Computed values

r2SCAN meta-GGA run on Ti3B4 (titanium boride) in Immm, Rh in dilute solid solution (remark: it replaces Ti) finished: solution energy at the solubility limit = 1.74 eV, solute relaxation volume = -3.3 Å³ per solute atom
r2SCAN meta-GGA run on ThCr2Si2-type SrCo2Si2, Ag in dilute solid solution (remark: it replaces Co) finished: solution energy at the solubility limit = 1.69 eV, solute relaxation volume = 8.9 Å³ per solute atom